compound & space group & method & result \\
\hline
Bi$_{2}$TeO$_{6}$ & Ccce & r²SCAN+D4 & unit cell volume (36 atoms) 514.3 Å³ \\
CaPtAs & P-6m2 & DFT-r2SCAN & unit cell volume 192.3 Å³; number of formula units Z 3; volume per atom 21.37 Å³ \\
V2RhC & P63/mmc & DFT-r2SCAN & unit cell volume (8 atoms) 90.88 Å³ \\
CsFe$_{2}$O$_{3}$ & C2/m & PBE+U & unit cell volume (Z = 4) 453.6 Å³ \\